Simulation summary

InP1−xAsx (x = 0.244) (F-43m, #216), substitutionally disordered alloy by r2SCAN+rVV10 → enthalpy of mixing 2.9 meV per atom, Ω (regular solution model) 0.031 eV per shared site, density ρ 4.98 g/cc, relative volume of mixing ΔV_mix/V_Vegard -0.1 %
V3Ge0.25Ga0.75 (Pm-3n, #223), substitutionally disordered alloy by r2SCAN → enthalpy of mixing 4.7 meV per atom, Ω (regular solution model) 0.101 eV per shared site, spin magnetisation per atom 0.00 μB per atom, density ρ 6.67 g/cc, relative volume of mixing ΔV_mix/V_Vegard 0.9 %